When F$_4$MnNa [No. 14] is calculated with r2SCAN+U, the average Bader volume of Na is 8.3 Å³, the average Bader volume of Mn is 7.8 Å³ and the average Bader volume of F is 15.3 Å³.
When IrRhTi$_2$ [No. 63] is calculated with r2SCAN, the average Bader volume of Ti is 9.3 Å³, the average Bader volume of Rh is 19.2 Å³ and the average Bader volume of Ir is 23.2 Å³.
When Ag$_2$BrCl$_3$Cu [No. 166] is calculated with r2SCAN+U, the average Bader volume of Ag is 18.2 Å³, the average Bader volume of Cu is 14.7 Å³, the average Bader volume of Br is 30.1 Å³ and the average Bader volume of Cl is 26.2 Å³.
When Cs2TeI4Br2 [I4/mmm] is calculated with r2SCAN+rVV10, the average Bader volume of Cs is 40.0 Å³, the average Bader volume of Te is 21.6 Å³, the average Bader volume of I is 48.2 Å³ and the average Bader volume of Br is 40.1 Å³.
We ran r2SCAN+rVV10 on zirconium trisulfide (ZrS$_3$) [No. 11] and found that its average Bader volume of Zr is 12.1 Å³ and its average Bader volume of S is 23.9 Å³.
We ran r2SCAN+rVV10 on Cs$_2$HgS$_8$Sn$_3$ [No. 19] and found that its average Bader volume of Cs is 39.5 Å³, its average Bader volume of Hg is 24.7 Å³, its average Bader volume of Sn is 18.1 Å³ and its average Bader volume of S is 32.8 Å³.
When C12H8MoN2O4Zn [P21/m] is calculated with r2SCAN+rVV10, the average Bader volume of N is 12.9 Å³, the average Bader volume of H is 6.2 Å³, the average Bader volume of Zn is 10.1 Å³, the average Bader volume of Mo is 11.1 Å³, the average Bader volume of C is 9.8 Å³ and the average Bader volume of O is 17.5 Å³.
We ran r2SCAN+rVV10 on HO$_2$Tl$_3$ [No. 12] and found that its average Bader volume of Tl is 29.9 Å³, its average Bader volume of O is 15.5 Å³ and its average Bader volume of H is 2.9 Å³.
When O$_8$PuRbS$_2$ [No. 13] is calculated with r2SCAN+U, the average Bader volume of Rb is 26.8 Å³, the average Bader volume of Pu is 17.9 Å³, the average Bader volume of S is 3.6 Å³ and the average Bader volume of O is 16.6 Å³.
We ran r2SCAN on Ge$_2$Mn$_6$ScSn$_4$ [No. 38] and found that its average Bader volume of Sc is 12.7 Å³, its average Bader volume of Mn is 13.4 Å³, its average Bader volume of Sn is 24.7 Å³ and its average Bader volume of Ge is 19.1 Å³.
When NSn$_3$Ti$_5$ [No. 193] is calculated with r2SCAN, the average Bader volume of Ti is 11.4 Å³, the average Bader volume of Sn is 27.2 Å³ and the average Bader volume of N is 11.8 Å³.
When RbAc2PaS6 [R3] is calculated with r2SCAN+rVV10, the average Bader volume of Rb is 27.9 Å³, the average Bader volume of Ac is 26.2 Å³, the average Bader volume of Pa is 19.1 Å³ and the average Bader volume of S is 35.8 Å³.